First-principles data

Q: What does DFT (PBE) give for Li3Ga in Pm-3m?
A: The conventional cell volume (Z = 1) is 66.44 Å³.

Q: What does MACE-MPA-0 (machine-learned potential) give for Zn4Ru in I4/m?
A: The unit-cell volume is 141.0 Å³ and the number of atoms in the cell is 10.

Q: What does DFT (PBEsol) give for PtGe3Se3Te in P4/mmm?
A: The unit cell volume is 167.0 Å³ and the number of atoms in the cell is 8.

Task: estimate the DFT (PBEsol) result for L12 ZrAl3 in Pm-3m.
Answer: volume of the conventional unit cell 67.37 Å³ and number of atoms in the cell 4